Calculated properties

At the r2SCAN+U, scaled to measurement level, ZnBeO₂ [Pna2₁, #33] shows a r²SCAN+U emission energy E_em of Mn²⁺ of 2.26 eV.